Calculated properties

When Ca2Hf3O8 (calcium hafnium oxide) [C2/m, No. 12] is calculated with DFT-r2SCAN (remark: without LO-TO splitting), the highest Γ-point phonon frequency is 660 cm^-1.